Computed values

compound  symmetry  system  functional  result
La3SbS6  Cmc2_1  point defect Te_{Sb}  r2SCAN+rVV10 with HSE06 band edges  number of unpaired electrons in the +1 charge state 0.00; number of unpaired electrons in the 0 charge state 1; number of unpaired electrons in the -1 charge state 0.00
CaFeO4  P2/c  -  DFT-r2SCAN  phonon mean free path at which the normalized cumulative κL reaches 0.5 (BTE with r2SCAN, T = 300 K) 9.8 nm; proportion of heat-carrying phonon scattering due to four-phonon interactions in an r2SCAN BTE calculation at room temperature 10.5 %; ratio of polycrystalline to single-crystal lattice thermal conductivity for 50 nm grains at room temperature in r2SCAN 73.2 %